DFT results

[r2SCAN+rVV10, harmonic, at constant volume] MgCN2 (magnesium carbodiimide) (R-3m): harmonic heat capacity at 298 K by r2SCAN = 63.6 J/(mol K)
[r2SCAN, harmonic, at constant volume] IrSb2 (Pa-3): harmonic heat capacity at 298 K by r2SCAN = 72.3 J/(mol K)
[r2SCAN, harmonic, at constant volume] La17ScZn17GeSi18 (Pmm2), element: Sc: harmonic heat capacity at 298 K by r2SCAN = 1258 J/(mol K)
[r2SCAN, harmonic, at constant volume] Sc2Pt6B (R-3m): harmonic heat capacity at 298 K by r2SCAN = 206.1 J/(mol K)
[r2SCAN, harmonic, at constant volume] CaTi5O11 (Pnma): harmonic heat capacity at 298 K by r2SCAN = 316 J/(mol K)
[r2SCAN, harmonic, at constant volume] LiCoBeSi (F-43m): harmonic heat capacity at 298 K by r2SCAN = 78.8 J/(mol K)
[r2SCAN, harmonic, at constant volume] CsVO3 (caesium metavanadate) (Pbcm): harmonic heat capacity at 298 K by r2SCAN = 96.5 J/(mol K)
[r2SCAN, harmonic, at constant volume] antiperovskite Ti3InC (Pm-3m): harmonic heat capacity at 298 K by r2SCAN = 104.5 J/(mol K)